| Crystal | Space group | Functional | Result |
|---|---|---|---|
| triclinic C24H30N6O6S4 | P-1, #2 | r²SCAN+rVV10 | number of 2p electrons per carbon atom in filled states 2.8; centroid of the occupied C 2p PDOS (E_VBM = 0) -5.06 eV; number of 1s electrons per hydrogen atom in filled states 0.6; centroid of the occupied H 1s PDOS (E_VBM = 0) -6.92 eV; number of 2p electrons per oxygen atom in filled states 4.9; centroid of the occupied O 2p PDOS (E_VBM = 0) -3.94 eV |
| tetragonal Ba2RhSbN | P4/mmm, #123 | r²SCAN+rVV10 | number of 5p electrons per antimony atom in filled states 4.4; barycentre of the filled part of the Sb 5p band referenced to the Fermi energy -1.52 eV; number of 2p electrons per nitrogen atom in filled states 4.1; barycentre of the filled part of the N 2p band referenced to the Fermi energy -3.88 eV |